DFT results

Compound & Symmetry & Method & Lowest optical phonon at the zone centre (negative if imaginary) [cm⁻¹] \\
\hline
NbReS3Se & P3m1, trigonal & HSE06+D3(BJ) & -84.19 \\